Simulation summary

W2RuPt [#123] by SOGGA => ΔEf -0.2 eV/atom